First-principles data

Crystal & Space group & Case & Theory & Remark & Result \\
\hline
a-La2O3 & - & F incorporated on the O site, mean over sites & DFT (r2SCAN) & the same calculation in HSE06 failed its lab check; a learned potential made the glass & (0/+) level relative to the valence band maximum 3.23 eV; (-/0) level relative to the valence band maximum 3.44 eV; (-/+) level relative to the valence band maximum 3.34 eV \\
MgBe2S3 & Cc & Li incorporated on the Be sublattice, site 4a at 0.5 0.24 0.99 & r2SCAN with HSE06 band edges & further charges may be stable & (-/0) level relative to the valence band maximum 0.93 eV; (-/0) level's depth below the conduction band minimum 3.19 eV \\
Al2SiO5 & Pnnm & O self-interstitial & r2SCAN with HSE06 band edges & - & (+/2+) level relative to the valence band maximum 0.21 eV; (+/2+) level's depth below the conduction band minimum 6.62 eV; (0/+) level relative to the valence band maximum 1.30 eV; (0/+) level's depth below the conduction band minimum 5.53 eV; (-/0) level relative to the valence band maximum 2.28 eV; (-/0) level's depth below the conduction band minimum 4.54 eV \\
β-silicon nitride & - & Ta interstitial & DD-RSH-CAM & - & (3+/4+) level relative to the valence band maximum 0.16 eV; (3+/4+) level's depth below the conduction band minimum 6.75 eV; (2+/3+) level relative to the valence band maximum 1.24 eV; (2+/3+) level's depth below the conduction band minimum 5.68 eV; (+/2+) level relative to the valence band maximum 3.88 eV; (+/2+) level's depth below the conduction band minimum 3.04 eV \\
tetragonal yttrium niobate & I4_1/a & Y-on-Nb antisite defect & hybrid DFT (HSE06) & - & (0/+) level relative to the valence band maximum 0.98 eV; (0/+) level's depth below the conduction band minimum 4.47 eV; (2-/0) level relative to the valence band maximum 1.21 eV; (2-/0) level's depth below the conduction band minimum 4.25 eV \\
strontium lutetium oxide (SrLu2O4) & Pnma & Cl incorporated on the O sublattice, site 4c at 0.48 0.25 0.28 & hybrid DFT (HSE06) & further charges may be stable & (0/+) level relative to the valence band maximum 5.27 eV; (0/+) level's depth below the conduction band minimum 0.03 eV \\
Ge2SiS4 & P2_1/c & S-on-Ge antisite defect, site 4e at 0.03 0.17 0.28 & r2SCAN+rVV10 with HSE06 band edges & - & (0/2+) level relative to the valence band maximum 0.40 eV; (0/2+) level's depth below the conduction band minimum 2.64 eV; (2-/0) level relative to the valence band maximum 1.42 eV; (2-/0) level's depth below the conduction band minimum 1.63 eV \\
Nb2NiRuSn2 & I-42d & As incorporated on the Sn sublattice & r2SCAN with HSE06 band edges & further charges may be stable & (0/+) level relative to the valence band maximum 0.56 eV; (0/+) level's depth below the conduction band minimum 0.01 eV \\
AgMg2InSe4 & I-42m & Ag-on-Mg antisite defect & r2SCAN+rVV10 with HSE06 band edges & - & (-/0) level relative to the valence band maximum 0.94 eV; (-/0) level's depth below the conduction band minimum 1.28 eV \\
lanthanum fluoride selenide (LaSeF) & P6_3/mmc & Mg incorporated on the La sublattice & r2SCAN with HSE06 band edges & further charges may be stable & (-/0) level relative to the valence band maximum 0.40 eV; (-/0) level's depth below the conduction band minimum 2.22 eV \\
Ca2Zr3O8 & C2/m & N incorporated on the O sublattice, site 4i at 0.1 0 0.41 & r2SCAN with HSE06 band edges & - & (-/0) level relative to the valence band maximum 2.08 eV; (-/0) level's depth below the conduction band minimum 3.32 eV \\
BaLa2ZnS5 & I4/mcm & Mg on La's site & hybrid DFT (HSE06) & - & (-/+) level relative to the valence band maximum 0.70 eV; (-/+) level's depth below the conduction band minimum 1.63 eV \\
monoclinic scandium oxide & - & Mn incorporated on the Sc sublattice, site 4i at 0.47 0 0.18 & hybrid DFT (HSE06) & - & (+/2+) level relative to the valence band maximum 0.12 eV; (+/2+) level's depth below the conduction band minimum 5.11 eV; (0/+) level relative to the valence band maximum 2.03 eV; (0/+) level's depth below the conduction band minimum 3.20 eV; (-/0) level relative to the valence band maximum 2.95 eV; (-/0) level's depth below the conduction band minimum 2.28 eV \\
a-Y2O3 & - & Au incorporated on the Y site, mean over sites & DFT (r2SCAN) & the same calculation in HSE06 failed its lab check; a learned potential made the glass & (0/+) level relative to the valence band maximum 0.39 eV; (-/0) level relative to the valence band maximum 1.89 eV; (2-/-) level relative to the valence band maximum 1.37 eV; (2-/0) level relative to the valence band maximum 1.63 eV \\
Hf3TiO8 & P-1 & Nb incorporated on the Ti sublattice & r2SCAN with HSE06 band edges & further charges may be stable & (0/+) level relative to the valence band maximum 3.66 eV \\
Ca5P8 & C2/m & interstitial H & r2SCAN with HSE06 band edges & - & (-/+) level relative to the valence band maximum 1.43 eV; (-/+) level's depth below the conduction band minimum 0.45 eV \\